First-principles data

| crystal | space group | theory | volume of the unit cell [Å³] | number of formula units Z |
|---|---|---|---|---|
| Ge₃SSeTe | P3m1 | GGA-PBEsol | 134.1 | 1 |